Ca4Sc3Ir2O4 [I4/mmm] | r2SCAN | unit-cell volume 402.7 Å³ | number of atoms in the cell 26 | volume per atom 15.49 Å³